| formula | space group | system | functional | result |
|---|---|---|---|---|
| tetragonal TiVSi | P4/nmm | - | DFT (PBEsol) | N(E) within ~0.2 eV of EF 0.563 states/eV per atom |
| monoclinic BaOs(PO₄)₂ | C2/m | - | r2SCAN meta-GGA | Vzz(Ba) -14.1 ×10²¹ V/m²; EFG asymmetry parameter η at the Ba site 0.10; abs(CQ) for Ba 80.7 MHz; maximum barium nuclear quadrupole resonance (NQR) frequency 40.4 MHz; Vzz(P) -2.86 ×10²¹ V/m²; EFG asymmetry parameter η at the P site 0.12 |
| cubic Ra₂CaReO₆ | Fm3̄m | - | r2SCAN meta-GGA | unscreened Drude plasma frequency ħω_p 1.29 eV; lowest plasmon energy 0.93 eV; transparency window width above the plasmon energy 2.23 eV; solar absorptance αs (opaque) 81 %; visible light transmittance of a 10 nm film 95 %; mean interband ε″ (800–2500 nm) 0.24 |
| Ba2CaC6O6N6 | R-3 | (01-12) surface, ending in O (out of BaO) over Ba (out of BaO) and C | r2SCAN meta-GGA | surface energy per unit area 0.66 J m⁻² |
| monoclinic LaY₅S₆ | C2/m | - | r2SCAN meta-GGA | visible light transmittance of a 10 nm film 76 %; energy width ΔE of the hyperbolic window 0.00 eV; mean interband ε″ (800–2500 nm) 3.8 |
| tetragonal Y₂Cu₃ZnGa₄ | P4̄m2 | - | r2SCAN meta-GGA | maximum ρλ over the transport axes 14.4 ×10⁻¹⁶ Ω m² |
| (013)-oriented orthorhombic In₂SiF₆ surface | Fmmm | In-terminated, with F, F and SiF₂ beneath, from the bulk band edges | HSE06 hybrid DFT | E_vac − E_CBM 2.78 eV |
| monoclinic tellurium trioxide | C2/m | atomically thin sheet, 2 monolayers | HSE06+D3 | energy of cleavage 0.23 J m⁻² |
| trigonal GaAl₂PSb₂ | P3m1 | - | r2SCAN meta-GGA | cell volume per atom 26.4 A^3/atom |
| tetragonal Nb₂MoCr | P4/mmm | - | r2SCAN meta-GGA | abs(CQ) for Cr 3.67 MHz; maximum chromium nuclear quadrupole resonance (NQR) frequency 1.84 MHz |
| TlCr5Se8 | C2/m | - | r2SCAN meta-GGA | formation energy per atom -0.82 eV per atom |
| orthorhombic In₅GaP₅As | Pmm2 | - | DD-r²SCANH | calculated lowest direct bandgap 1.367 eV |
| monoclinic Mg₃Co₃(AsO₄)₄ | P2₁/c | - | r²SCAN+U | formation energy per atom -1.84 eV per atom |
| orthorhombic NbVPt₄ | Pmmm | - | r2SCAN meta-GGA | partial DOS of Nb 4d states at EF per eV and Nb atom 0.68; partial DOS of V 3d states at EF per eV and V atom 0.85; partial DOS of Pt 5d states at EF per eV and Pt atom 0.24 |
| trigonal Sr₅Ta₄O₁₅ | P3̄m1 | positive charge carriers (holes) | HSE06+SOC | thermoelectric power (TEP) at 600 K with doping of 1e+18 per cubic centimetre 658 μV/K; thermoelectric power (TEP) at 600 K with doping of 1e+19 per cubic centimetre 460 μV/K; thermoelectric power (TEP) at 600 K with doping of 1e+20 per cubic centimetre 266 μV/K; thermoelectric power (TEP) at 600 K with doping of 1e+21 per cubic centimetre 110 μV/K |
| KLi2YCl6 | R3 | - | r²SCAN+rVV10 | E_hull 43 meV per atom; cohesion energy 4.02 eV per atom; density 2.45 g/cm3 |
| rhombohedral Al₆N₅P | R3 | - | r2SCAN meta-GGA | formation energy per atom -1.35 eV per atom |
| rhombohedral Y₄Ru₂Ag | R3̄m | - | r2SCAN meta-GGA | real part of the relative permittivity at 633 nm -3.5; dielectric loss factor ε″ at 633 nm wavelength 21 |
| orthorhombic La₆Cu₂Zn | Immm | - | r2SCAN meta-GGA | cell volume per atom 29.7 A^3/atom |
| monoclinic Mg₂TaN₃ | C2/c | - | r2SCAN meta-GGA | C44 63.2 GPa; C55 115 GPa; C66 115 GPa; C15 11.0 GPa; C25 12.7 GPa; C35 -62.5 GPa |
| orthorhombic sodium amidoborane | Pbca | - | HSE06 hybrid DFT | calculated band gap Eg 5.55 eV |
| tetragonal RaHBr | P4/nmm | - | r²SCAN+rVV10 | Vzz(Br) -0.83 ×10²¹ V/m²; EFG asymmetry parameter η at the Br site 0.00; abs(CQ) for Br 6.23 MHz; maximum bromine nuclear quadrupole resonance (NQR) frequency 3.11 MHz |
| rhombohedral Mg₂FeCo₃ | R3̄m | - | r²SCAN+rVV10 | N(E) within ~0.4 eV of EF 0.636 states/eV per atom; spin polarization near the Fermi level -50.24 %; max. atomic spin moment ms 2.817 Bohr magnetons |
| cubic tetrafluorosilane | I4̄3m | external pressure of 2 GPa | M11 | calculated band gap Eg 16.16 eV |